First-principles data

SrCo2(PO4)2 in P-1, no. 2 by r2SCAN+U => formation energy relative to the convex hull 0.0 meV atom⁻¹, volumetric mass density 4.26 g/cm^3
C30H30Fe2N6O11 in C2, no. 5 by r2SCAN+rVV10 => formation energy relative to the convex hull 193 meV atom⁻¹, cohesive energy 5.04 eV atom⁻¹, volumetric mass density 1.61 g/cm^3
Pa2NpO7 in R-3m, no. 166 by DFT-r2SCAN => formation energy relative to the convex hull 1 meV atom⁻¹, cohesive energy 7.50 eV atom⁻¹, volumetric mass density 9.96 g/cm^3, E_form (SOC) -3.815 eV atom⁻¹
Na2Cr(AsO4)(CO3) in P21/m, no. 11 by r2SCAN+U => formation energy relative to the convex hull 16 meV atom⁻¹, volumetric mass density 3.17 g/cm^3